{"compound": "KO₈", "space_group": "I4mm", "method": "DFT (PBEsol)", "unit-cell volume [Å³]": 275.5, "number of formula units Z": 2}
{"compound": "VWNi₂", "space_group": "Pm", "method": "r2SCAN meta-GGA", "unit-cell volume [Å³]": 944.7, "number of atoms in the cell": 76, "volume per atom [Å³]": 12.43}
{"compound": "Ga₄Al₂PBi₃Sb₂", "space_group": "P1", "method": "r2SCAN meta-GGA", "unit-cell volume (12 atoms) [Å³]": 345.4, "volume per atom [Å³]": 28.78}
{"compound": "Y₆Cd₂AlGaS₁₄", "space_group": "P3", "method": "PET-MAD-S 1.6 (machine-learned potential)", "unit-cell volume [Å³]": 512.1, "number of formula units Z": 1}
{"compound": "chalcopyrite cadmium tin diarsenide", "method": "AM05", "unit-cell volume (16 atoms) [Å³]": 451.8, "volume per atom [Å³]": 28.24}
{"compound": "Nb₂Co", "space_group": "I4/mcm", "method": "r2SCAN meta-GGA", "unit-cell volume (Z = 4) [Å³]": 184.7}
{"compound": "GaB₂NSb₂", "space_group": "P3m1", "method": "PET-MAD-S 1.6 (machine-learned potential)", "unit-cell volume [Å³]": 97.37, "number of atoms in the cell": 6}
{"compound": "WFe₂Al", "space_group": "Fm3̄m", "method": "PET-OMat-S (machine-learned potential)", "unit-cell volume (16 atoms) [Å³]": 199.9, "volume per atom [Å³]": 12.50}
{"compound": "Ba₂Zn₄Ge₃Bi", "space_group": "P4̄m2", "method": "r2SCAN meta-GGA", "unit-cell volume [Å³]": 232.6, "number of atoms in the cell": 10}
{"compound": "Ta₁₄NbSn", "space_group": "Cmmm", "method": "r2SCAN meta-GGA", "unit-cell volume (32 atoms) [Å³]": 582.4}
{"compound": "LaSnSbO₆", "space_group": "P3̄1m", "method": "DFT (PBEsol)", "unit-cell volume (Z = 2) [Å³]": 259.7}
{"compound": "Ba₂Mn₂NiSb₄", "space_group": "P4mm", "method": "DFT (PBE)", "unit-cell volume [Å³]": 242.2, "number of atoms in the cell": 9}